DFT results

[DD-RSH-CAM] NaRb2P (P63/mmc), -0.75% isotropic strain within the (0001) plane: calculated band gap = 1.17 eV
[DFT (r2SCAN)] Zn2GeSe4 (I-42m): Fröhlich polaron constant α of conduction electrons = 0.477, E_b (electron polaron) = 13 meV, electron polaron effective mass = 0.24 m_e, mean longitudinal optical phonon energy = 27 meV
[DFT (r2SCAN)] GeSe2O6 (P21/c): vibrational frequency with the highest IR intensity = 685 cm^-1, I_IR of the strongest band = 1544 km/mol, IR intensity summed over all modes = 6058 km/mol, max. polar LO freq. = 850 cm^-1
[r²SCAN+DMFT at 600 K with U = 9 eV] VMgO3 (Cmcm), u: 9.0, double counting: following, kelvin: 600: relative DMFT spectral weight of the magnetic ions at the poorer gap edge (taken as 0 for no gap or a gap set by a wide band) = 80 %
[r²SCAN with HSE06 band edges] MgSrGe (Pnma), substitutional vanadium impurity at the Mg site: number of unpaired electrons per defect of charge +1 = 2, number of unpaired electrons per defect of charge 0 = 3, number of unpaired electrons per defect of charge -1 = 4
[DFT (r2SCAN)] Mn2Nb6Ti (C2/m): stiffness matrix element C11 = 189 GPa, stiffness matrix element C12 = 88.2 GPa, stiffness matrix element C13 = 106 GPa, stiffness matrix element C22 = 178 GPa, stiffness matrix element C23 = 93.5 GPa, stiffness matrix element C33 = 211 GPa
[DFT (r2SCAN)] CuLa2P2O (C2/m), for T = 300 K: phononic part of the thermal conductivity for heat flow along the crystallographic a axis = 3.6 W/(m K), lattice thermal conductivity along the b axis = 7.4 W/(m K), κ_L along c = 4.0 W/(m K)
[DFT (r2SCAN)] RhCoAs (Pnma): EFG V_zz (As) = -5.00 ×10²¹ V/m², As-site field-gradient asymmetry parameter = 0.08, As quadrupolar coupling constant C_Q (absolute value) = 37.6 MHz, highest-frequency As NQR line = 18.8 MHz
[DFT (r2SCAN)] GaRhNiMg (F-43m): reflectivity for light of wavelength 450 nm = 48 %, reflectivity for light of wavelength 550 nm = 53 %, reflectivity for light of wavelength 633 nm = 53 %, reflectivity for light of wavelength 650 nm = 53 %
[DFT (r2SCAN)] Sr2AgAu3Zn4 (P-4m2): DOS at the Fermi level = 0.41 per eV per atom
[DFT (r2SCAN)] Ag5ScF8 (C2): formation energy from the elements = -2.02 eV atom⁻¹
[DFT (r2SCAN)] GaVO4 (Cmcm): one-dimensional rms displacement of Ga atoms at 298 K = 0.068 Å, one-dimensional rms displacement of V atoms at 298 K = 0.062 Å, one-dimensional rms displacement of O atoms at 298 K = 0.080 Å